formula  symmetry  experimental value  theory  remark  result
trigonal W2GaNaO8  P-3m1  -  PET-OMAD-S (machine-learned potential)  -  Voigt–Reuss–Hill shear modulus 24.98 GPa; Hill-averaged Young's modulus 64.51 GPa; C11 130.1 GPa; C12 64.63 GPa; C13 24.94 GPa; C33 49.53 GPa
NiCoSi  P4/nmm  -  MACE-MPA-0 (machine-learned potential)  -  Voigt–Reuss–Hill shear modulus 38.54 GPa; Hill-averaged Young's modulus 108.1 GPa; C11 213.7 GPa; C12 144.2 GPa; C13 158.1 GPa; C33 360.6 GPa
cubic InAgC4N4  P-43m  -  DFT-PBEsol  -  Voigt–Reuss–Hill shear modulus 2.28 GPa; Hill-averaged Young's modulus 6.68 GPa; C11 34.32 GPa; C12 31.66 GPa; C44 3.27 GPa
MgCd2ZnSe4  Pmm2  -  PET-MAD-S 1.6+D3(BJ) (machine-learned potential)  -  Voigt–Reuss–Hill shear modulus 18.39 GPa; Hill-averaged Young's modulus 49.48 GPa; ν (Hill average) 0.345; polycrystalline longitudinal elastic wave velocity vl 3.937 km s⁻¹; transverse sound velocity vt of the polycrystalline aggregate 1.915 km s⁻¹; Debye temperature from elastic wave velocities 216.0 K
monoclinic Ca6Se4S  C2  -  MACE-MPA-0+D3(BJ) (machine-learned potential)  -  Voigt–Reuss–Hill shear modulus 30.42 GPa; Hill-averaged Young's modulus 74.87 GPa; highest Γ-point phonon frequency of the simulation cell 215.8 1/cm; excess enthalpy over a mechanical mixture of C2/m Ca6S5 and C2/m Ca6Se5 9.579 meV atom⁻¹; ν (Hill average) 0.231; polycrystalline longitudinal elastic wave velocity vl 5.096 km s⁻¹
trigonal Mg6Ca3Sb2NAs3  P31m  -  PET-MAD-S 1.6 (machine-learned potential)  -  Voigt–Reuss–Hill shear modulus 29.89 GPa; Hill-averaged Young's modulus 72.68 GPa; C11 96.20 GPa; C12 31.50 GPa; C13 20.19 GPa; C33 60.71 GPa
tetragonal Pt5CrP  P4/mmm  -  MACE-MPA-0 (machine-learned potential)  -  Voigt–Reuss–Hill shear modulus 69.59 GPa; Hill-averaged Young's modulus 188.8 GPa; C11 296.2 GPa; C12 203.1 GPa; C13 153.7 GPa; C33 365.4 GPa
hexagonal AlYCO  P6_3mc  -  SevenNet-l3i5 (machine-learned potential)  -  Voigt–Reuss–Hill shear modulus 86.34 GPa; Hill-averaged Young's modulus 217.1 GPa; C11 264.4 GPa; C12 94.00 GPa; C13 89.46 GPa; C33 264.5 GPa
trigonal TiNb2Ba3O9  P-3m1  -  SevenNet-l3i5 (machine-learned potential)  -  Voigt–Reuss–Hill shear modulus 79.22 GPa; Hill-averaged Young's modulus 202.9 GPa; C11 257.6 GPa; C12 100.5 GPa; C13 104.4 GPa; C33 255.9 GPa
tetragonal NiNa2H4  I4/mmm  -  DFT-PBEsol  doubtful  Voigt–Reuss–Hill shear modulus 29.04 GPa; Hill-averaged Young's modulus 69.81 GPa; C11 111.5 GPa; C12 19.07 GPa; ν (Hill average) 0.202; polycrystalline longitudinal elastic wave velocity vl 5.386 km s⁻¹
trigonal Ga2AgPd2  P-3m1  -  PET-OMat-S (machine-learned potential)  -  Voigt–Reuss–Hill shear modulus 11.67 GPa; Hill-averaged Young's modulus 33.75 GPa; C11 127.3 GPa; C12 94.14 GPa; C13 75.26 GPa; C33 190.9 GPa
monoclinic Bi3Cd2Ba4As  Cm  -  MACE-MPA-0 (machine-learned potential)  -  Voigt–Reuss–Hill shear modulus 11.69 GPa; Hill-averaged Young's modulus 30.18 GPa; highest Γ-point phonon frequency of the simulation cell 132.4 1/cm; excess enthalpy over a mechanical mixture of Cmc21 Ba2CdBi2 and Cmc21 Ba2CdAs2 2.758 meV atom⁻¹; ν (Hill average) 0.291; polycrystalline longitudinal elastic wave velocity vl 2.521 km s⁻¹
tetragonal iron disilicide  P4_2/mnm  FeSi2 (Cmce): Young's modulus = 205 GPa  DFT-PBEsol  -  Voigt–Reuss–Hill shear modulus 68.05 GPa; Hill-averaged Young's modulus 177.5 GPa; C11 212.0 GPa; C12 196.7 GPa; C13 60.91 GPa; C33 299.7 GPa
stannite-type HgCu2GeTe4  -  -  PET-OMat-S+D3(BJ) (machine-learned potential)  -  Voigt–Reuss–Hill shear modulus 17.86 GPa; Hill-averaged Young's modulus 48.13 GPa; C11 68.42 GPa; C12 46.45 GPa; C13 45.18 GPa; C33 62.24 GPa
monoclinic AlGa5P4As2  Cm  -  PET-OMat-S (machine-learned potential)  -  Voigt–Reuss–Hill shear modulus 44.70 GPa; Hill-averaged Young's modulus 110.8 GPa; ν (Hill average) 0.239; empirical Vickers hardness estimate 6.750 GPa; polycrystalline longitudinal elastic wave velocity vl 5.622 km s⁻¹; transverse sound velocity vt of the polycrystalline aggregate 3.292 km s⁻¹
monoclinic NbTa5Li2O16  Pc  -  DFT-PBEsol  -  Voigt–Reuss–Hill shear modulus 65.04 GPa; Hill-averaged Young's modulus 163.8 GPa; highest Γ-point phonon frequency of the simulation cell 908.1 1/cm; excess enthalpy over a mechanical mixture of P21/c LiNb3O8 and P21/c LiTa3O8 -0.992 meV atom⁻¹; ν (Hill average) 0.259; polycrystalline longitudinal elastic wave velocity vl 5.097 km s⁻¹